{"compound": "GaF", "space_group": "Imma", "method": "DFT-LDA", "remark": "doubtful: so small a gap may close between the k-points", "calculated VBM–CBM gap [eV]": 0.1}